Computed values

Crystal & Symmetry & Functional & Short-range HFX fraction α_SR (tuned) [%] & Mean-square spread of the Wannier orbital chosen for optimal tuning [Å²] \\
\hline
In3ClF2 & R3 & an optimally tuned hybrid (PBE-based) & 40.0 & 2.56 \\
Ta2MgBa3O9 & P-3m1 & an optimally tuned hybrid (PBE-based) & 24.7 & 1.53 \\